Simulation summary

r²SCAN run on Ba3LaAg4 in P4/mmm finished: resistivity times mean free path along worst axis = 19.0 ×10⁻¹⁶ Ω m²
r²SCAN run on La5Pd5Ag2 in C2/m finished: resistivity times mean free path along worst axis = 34.9 ×10⁻¹⁶ Ω m²
r²SCAN run on Pd3Bi2P in Cmcm finished: resistivity times mean free path along worst axis = 19.8 ×10⁻¹⁶ Ω m²
r²SCAN run on HfAg9 in C2/m finished: resistivity times mean free path along worst axis = 19.5 ×10⁻¹⁶ Ω m²
r²SCAN run on Zr5CBi3 in P6_3/mcm finished: resistivity times mean free path along worst axis = 41.0 ×10⁻¹⁶ Ω m²
r²SCAN run on Sr3Ag3Au8 in Immm finished: resistivity times mean free path along worst axis = 31.5 ×10⁻¹⁶ Ω m²
r²SCAN run on Sr2NiAgSn4 in Amm2 finished: resistivity times mean free path along worst axis = 33.2 ×10⁻¹⁶ Ω m²
r²SCAN run on Ag3ZnAl2 in Pmmn finished: resistivity times mean free path along worst axis = 13.5 ×10⁻¹⁶ Ω m²
r²SCAN run on TiTaMo in Cm finished: resistivity times mean free path along worst axis = 10.8 ×10⁻¹⁶ Ω m²
r²SCAN run on BaAu5In2 in Immm finished: resistivity times mean free path along worst axis = 20.2 ×10⁻¹⁶ Ω m²
r²SCAN run on Sc2Cr2Ge2C in C2/m finished: resistivity times mean free path along worst axis = 61.6 ×10⁻¹⁶ Ω m²
r²SCAN run on Ba2SrPt2 in C2/m finished: resistivity times mean free path along worst axis = 44.1 ×10⁻¹⁶ Ω m²
r²SCAN run on CaPtAu2 in P4/mmm finished: resistivity times mean free path along worst axis = 27.8 ×10⁻¹⁶ Ω m²
r²SCAN run on Hf3RhIr2 in P4/mmm finished: resistivity times mean free path along worst axis = 16.3 ×10⁻¹⁶ Ω m²
r²SCAN run on ZrTi3Nb3 in P21/m finished: resistivity times mean free path along worst axis = 19.4 ×10⁻¹⁶ Ω m²
r²SCAN run on Sr2Pd4Ge3As in P-4m2 finished: resistivity times mean free path along worst axis = 48.6 ×10⁻¹⁶ Ω m²
r²SCAN run on W3CrP8 in Cm finished: resistivity times mean free path along worst axis = 105 ×10⁻¹⁶ Ω m²
r²SCAN run on Mg3RhAu in Cmcm finished: resistivity times mean free path along worst axis = 21.8 ×10⁻¹⁶ Ω m²
r²SCAN run on Pd15Sn4Sb in P4/mmm finished: resistivity times mean free path along worst axis = 61.8 ×10⁻¹⁶ Ω m²
r²SCAN run on Sc4AsSe4 in I4/m finished: resistivity times mean free path along worst axis = 30.6 ×10⁻¹⁶ Ω m²
r²SCAN run on Sr3Au2Al3 in Cmcm finished: resistivity times mean free path along worst axis = 39.2 ×10⁻¹⁶ Ω m²
r²SCAN+rVV10 run on PtSn2Bi2Se2 in C2/m finished: resistivity times mean free path along worst axis = 57.2 ×10⁻¹⁶ Ω m²
r²SCAN run on ZnMn3N2 in P6_3/mmc finished: resistivity times mean free path along worst axis = 33.3 ×10⁻¹⁶ Ω m²
r²SCAN run on Cr2GeN in Cmcm finished: resistivity times mean free path along worst axis = 20.3 ×10⁻¹⁶ Ω m²